At the SevenNet-l3i5 (machine-learned potential) level, Hf3Ba3Sb5P (Cm, #8) shows a volume of the unit cell of 752.0 Å³, a number of atoms in the cell of 24 and a volume per atom of 31.33 Å³.
According to PET-OMAD-S (machine-learned potential), VTiHfN3 (P3m1, #156) has a volume of the unit cell (Z = 1) of 58.48 Å³ and a volume per atom of 9.747 Å³.